Calculated properties

## Rb6S5F2 (space group P1)
r2SCAN+rVV10 results
cell volume V: 366.7 Å³
number of formula units Z: 1